Calculated properties

C$_{6}$H$_{14}$N$_{8}$NiO$_{2}$ in P2$_{1}$/c was studied in r2SCAN+rVV10 shifted to the HSE06 gap, where its refractive index at long wavelengths equals 1.84, its electronic permittivity equals 3.37, its refractive index at 589 nm equals 1.92, its birefringence at long wavelengths equals 0.486, its birefringence at 589 nm equals 0.600 and its Abbe number equals 11.